Computed values

Calculations on MgGa2 (I4_1/amd, #141) with DFT-r2SCAN yield a flat-surface absorptance averaged over the solar spectrum of 12 %, a −Re(ε)/Im(ε) at a wavelength of 633 nm of 2.05, a R(633 nm) of 88 % and a visible light transmittance of a film 10 nm thick of 12 %.
Calculations on YMo2Si2C (P4/mmm, #123) with DFT-r2SCAN yield a flat-surface absorptance averaged over the solar spectrum of 44 %, a −Re(ε)/Im(ε) at a wavelength of 633 nm of 0.00, a R(633 nm) of 56 %, a visible light transmittance of a film 10 nm thick of 23 % and a reflectivity difference ΔR between polarisations at λ = 633 nm of 2 points.
With DFT-r2SCAN, we obtain for ThBi2Te (Cmcm) a flat-surface absorptance averaged over the solar spectrum of 42 %, a −Re(ε)/Im(ε) at a wavelength of 633 nm of 0.00, a R(633 nm) of 56 % and a visible light transmittance of a film 10 nm thick of 34 %.
Calculations on MgAl (P4/mmm, #123) with DFT-r2SCAN yield a flat-surface absorptance averaged over the solar spectrum of 18 %, a −Re(ε)/Im(ε) at a wavelength of 633 nm of 0.81, a R(633 nm) of 82 %, a visible light transmittance of a film 10 nm thick of 10 %, a reflectivity difference ΔR between polarisations at λ = 633 nm of 12 points and an E_p,mid/E_p,max of the three principal plasma energies of 1.
With DFT-r2SCAN, we obtain for SrMg2Au (Cmcm, #63) a flat-surface absorptance averaged over the solar spectrum of 32 %, a −Re(ε)/Im(ε) at a wavelength of 300 nm of 1.10, a R(300 nm) of 54 % and a visible light transmittance of a film 10 nm thick of 32 %.
With DFT-r2SCAN, we obtain for Mg2CdIn (I4/mmm) a flat-surface absorptance averaged over the solar spectrum of 16 %, a −Re(ε)/Im(ε) at a wavelength of 300 nm of 3.43, a R(300 nm) of 84 %, a visible light transmittance of a film 10 nm thick of 14 % and a reflectivity difference ΔR between polarisations at λ = 300 nm of 1 points.
With DFT-r2SCAN, we obtain for B2 Mg0.5Hg0.5 a flat-surface absorptance averaged over the solar spectrum of 9 %, a −Re(ε)/Im(ε) at a wavelength of 555 nm of 5.54, a R(555 nm) of 93 %, a visible light transmittance of a film 10 nm thick of 35 %, a reflectivity difference ΔR between polarisations at λ = 555 nm of 0 points and an E_p,mid/E_p,max of the three principal plasma energies of 1.
With r²SCAN+rVV10, we obtain for Ca2HgN (P6_3/mmc, #194) a flat-surface absorptance averaged over the solar spectrum of 49 %, a −Re(ε)/Im(ε) at a wavelength of 1550 nm of 1.92, a R(1550 nm) of 71 %, a visible light transmittance of a film 10 nm thick of 53 %, a reflectivity difference ΔR between polarisations at λ = 1550 nm of 43 points and an E_p,mid/E_p,max of the three principal plasma energies of 1.